Computed values

UIn<sub>3</sub>Br<sub>7</sub> in P1, triclinic | r2SCAN+U | mean Bader atomic volume of indium 32.6 Å3 | mean Bader atomic volume of uranium 20.6 Å3 | mean Bader atomic volume of bromine 38.2 Å3